Calculated properties

TaNbAsP (space group Imm2) was studied in PBEsol, where its S-wave velocity of the polycrystalline material equals 3.391 km/s and its θ_D from the mean sound velocity equals 443.0 K. Ba3CoRu2O9(010) (space group Cmcm) (outermost layer a half-occupied layer of Ba2Co2, subsurface O) was studied in r2SCAN+U, where its μ_loc (topmost Co atoms) equals 2.32 μ_B and its μ_loc (topmost Ru atoms) equals 1.36 μ_B. Fe2In3 (space group P-3m1) was studied in MACE-MPA-0 (machine-learned potential), where its volume equals 19.1 A^3/atom. Pd5Au2O8(011) (space group P21/c) was studied in r2SCAN (remark: may be polar), where its γ_surf equals 1.13 J m⁻². A nitrogen vacancy defect (VN) in Ba2NH (space group R-3m) (in the growth that favours it most) was studied in r2SCAN with HSE06 band edges (remark: further charges may be stable), where its defect formation energy at the valence band maximum (q = +3) equals -2.96 eV, its defect formation energy at the valence band maximum (q = +2) equals -2.53 eV and its defect formation energy at the valence band maximum (q = +1) equals -1.08 eV. Within r2SCAN on a learned potential's paths, Vac(Ir) migration in Ir2S3 (space group Pbcn) (ion charge: 3, path: the easiest that leads in all three directions) is found to have a migration energy for three-dimensional diffusion of 3.50 eV. C2H4N2NiSe4 (space group P21/c) was studied in r2SCAN+rVV10, where its calculated band-gap energy equals 1.18 eV. Within r2SCAN, Laves phase U2Fe3Ge (space group P63/mmc) is found to have an absorption cross section per particle volume (C_abs/V) for a small sphere immersed in water, 400 to 700 nm of 11 μm²/μm³ and an absorption cross section per particle volume (C_abs/V) for a small sphere immersed in water, 700 to 1350 nm of 3.1 μm²/μm³. Ag2NpI6 (space group R3) was studied in r2SCAN+rVV10, where its separation of the two highest valence bands in the VBM spin channel equals 0.01 eV. Within r2SCAN, SrNi4P3 (space group P4/mmm) is found to have an ε_2^inter(3 eV) of 6.0 and an ε_2^inter(5 eV) of 8.1. Within PBEsol, Ruddlesden–Popper Sr3Ti2O7 (space group I4/mmm) (-1.6% biaxial strain in the (001) plane) is found to have a calculated minimum vertical band gap of 2.243 eV. Within r2SCAN, Ti3TaRh2 (space group P4/mmm) is found to have a Ti 3d PDOS per atom integrated over occupied states of 2.8, a mean energy of the filled titanium 3d states measured from the Fermi level of -2.23 eV, a Ta 5d PDOS per atom integrated over occupied states of 4.1, a mean energy of the filled tantalum 5d states measured from the Fermi level of -1.85 eV, a Rh 4d PDOS per atom integrated over occupied states of 8.3 and a mean energy of the filled rhodium 4d states measured from the Fermi level of -3.53 eV. KTl2NdBr6 (space group R3) was studied in r2SCAN+rVV10, where its heat of formation equals -1.61 eV atom⁻¹. Rb2PbF4 (space group Pbam) was studied in r2SCAN shifted to the HSE06 gap, where its n(0) equals 1.56, its ε_inf equals 2.45, its refractive index at a wavelength of 589 nm equals 1.58, its optical anisotropy Δn in the long-wavelength limit equals 0.020, its birefringence at a wavelength of 589 nm equals 0.021 and its Abbe number V_d equals 42. YbFeO4 (space group I41/amd) was studied in r2SCAN+U, where its calculated E_g (with SOC) equals 0.00 eV. F on O's site in Mg3ZnO4 (space group Pmmm) (site 2s at 0.5 0 0.24, in the growth that favours it most) was studied in r2SCAN with HSE06 band edges (remark: further charges may be stable), where its defect formation energy at mid-gap equals 0.33 eV. Within r2SCAN, SrPt2SbAs (space group P4/nmm) is found to have a L* of 76, a CIELAB a* (+ red, − green) of -1, a b* coordinate in CIELAB colour space of 17 and a CIE 1976 a,b chroma of 17. Within r2SCAN, ZnRhSnS4 (space group Imma) is found to have a magnetic moment per atom of 0.00 μB/atom. In4I4Br (space group C2/m) was studied in r2SCAN+rVV10, where its ε_2^inter(3 eV) equals 5.4 and its ε_2^inter(5 eV) equals 6.6. Within PBEsol with spin–orbit coupling, Ti2MnPt (space group P4/mmm) is found to have a plasma frequency along the a axis of 4.5 eV and an ω_p (E ∥ c) of 3.4 eV. FeRh5Ga4 (space group P4/mmm) was studied in r2SCAN, where its convex hull distance ΔE_hull equals 17 meV atom⁻¹, its E_coh per atom equals 4.96 eV atom⁻¹ and its density equals 10.46 g cm⁻³. Within r2SCAN, beta-AgVO3 (space group C2/m) is found to have a heat of formation of -1.83 eV atom⁻¹. Indium on the rubidium site (InRb) in Cs2RbInP2 (space group Ibam) (in the growth that favours it most) was studied in r2SCAN+rVV10 with HSE06 band edges, where its defect formation energy at mid-gap equals 0.90 eV. CoInSn (space group Pnma) was studied in r2SCAN, where its shear modulus G equals 47 GPa and its Young modulus equals 118 GPa.